Simulation summary

Q: What does DD-r2SCANH with spin-orbit coupling give for In2Zn3F8 [C2/m, No. 12]?
A: The theoretical band gap is 4.97 eV.

Q: What does rVV10 give for HgSe [Pnma, No. 62] (remark: doubtful: the gap is so narrow that the bands may be crossed or inverted)?
A: The theoretical band gap is 0.09 eV.
In experiments on HgSe (F-43m), the band gap is 0.0 eV (zero-gap material).

Task: estimate the hybrid DFT (HSE06) result for a (001) film of CrAl2 (about 12 Å thick, with Mg for the outermost Al).
Answer: theoretical band gap 0.00 eV

Q: What does vdW-DF give for the (100) surface plane of Ge4Si [C2/m, No. 12] (5.7 Å layer with hydrogen surface passivation)?
A: The theoretical band gap is 1.91 eV.
As measured, bulk Ge0.8Si0.2 (alloy, Fd-3m) has a band gap of 0.86 eV (single crystal).

Task: estimate the DFT (r2SCAN) result for Al8Ir2Mo [Immm, No. 71].
Answer: theoretical band gap 0.00 eV

Task: estimate the hybrid DFT (HSE06) result for C8H14O6 [P21, No. 4].
Answer: theoretical band gap 7.46 eV

Task: estimate the HISS result for Ga2InAlN3As [Cm, No. 8].
Answer: theoretical band gap 1.52 eV

Q: What does HSE06+D3 give for BCl3 [P63/m, No. 176]?
A: The theoretical band gap is 6.02 eV.

Task: estimate the r2SCAN+U result for FeTi2O5 [Cmcm].
Answer: theoretical band gap 1.47 eV

Q: What does hybrid DFT (HSE06) give for AlAuRh2 [P4/mmm, No. 123]?
A: The theoretical band gap is 0.00 eV.

Q: What does DD-RSH-CAM give for BAlAs2 [Pmm2, No. 25] ((001)-plane biaxial strain: -1.5%)?
A: The theoretical band gap is 0.88 eV.

Q: What does PBEsol+U give for NiCs2F5 [P4/mmm, No. 123] (uniaxial strain ε = -2.4% along [001])?
A: The theoretical band gap is 1.40 eV.

Q: What does hybrid DFT (HSE06) give for Ag2TeSeS2 [Cmc21]?
A: The theoretical band gap is 1.87 eV.

Task: estimate the HSE06+D3 result for ZrAg2Cs2Te4 [C222, No. 21].
Answer: theoretical band gap 1.84 eV

Task: estimate the hybrid DFT (HSE06) result for Pd5Ni4 [I4/mmm, No. 139].
Answer: theoretical band gap 0.00 eV

Task: estimate the HISS result for the (100) surface of Ba2HfSe4 [I4/mmm] (5.1 Å film).
Answer: theoretical band gap 2.78 eV